GW (G0W0 from PBE) gives α-lithium aluminate in R-3m (applied [0001]–[1-100] shear of +3.38%) a calculated band gap of 9.23 eV.
DFT-r2SCAN predicts that AcPdBi in P63mc has a net magnetic moment of 0.00 μB per atom.
r2SCAN+rVV10 gives RbZnScTe3 in Cmcm a density-of-states mass of the electrons of 1.95 mₑ, an electron mass in the lightest direction of 0.31 mₑ, an electron mass in the heaviest direction of 7.78 mₑ, an electrons' distance to the next band at their edge of 0.20 eV, a density-of-states mass of the holes of 0.63 mₑ and a hole mass in the lightest direction of 0.16 mₑ.
DFT-r2SCAN predicts that SrFe2O4 in Ama2 has a net magnetic moment of 0.00 μB per atom.